* Mg2Pd2Si (C2/c): DFT-r2SCAN DOS at the Fermi level 0.31 per eV per atom
* calcium manganese plutonium oxide CaMn2PuO6 (Cm, #8): r²SCAN+U DOS at the Fermi level 0.42 per eV per atom
* Mn-Co-Ir compound Mn6Co5Ir (Immm, #71): DFT-r2SCAN DOS at the Fermi level 0.71 per eV per atom
* Sr-La-Ga compound SrLa3Ga2 (Pmc21, #26): DFT-r2SCAN DOS at the Fermi level 0.59 per eV per atom
* Zr-V-Ir compound ZrVIr (Amm2, #38): DFT-r2SCAN DOS at the Fermi level 0.59 per eV per atom
* YCrOSe2 (C2/m, #12): DFT-r2SCAN DOS at the Fermi level 0.039 per eV per atom
* Hf6NiRu5 (Immm): DFT-r2SCAN DOS at the Fermi level 0.23 per eV per atom
* ZrAg3In (Cmcm): DFT-r2SCAN DOS at the Fermi level 0.32 per eV per atom
* Mg-Zn-Ga compound MgZn5Ga6 (P2/m, #10): DFT-r2SCAN DOS at the Fermi level 0.32 per eV per atom
* A15 Mo3Al: DFT-r2SCAN DOS at the Fermi level 0.43 per eV per atom
* Ba2Zn4GeSi3 (P-4m2, #115): DFT-r2SCAN DOS at the Fermi level 0.26 per eV per atom
* Mo-Pd-Pt compound Mo2Pd6Pt (C2/m, #12): DFT-r2SCAN DOS at the Fermi level 0.88 per eV per atom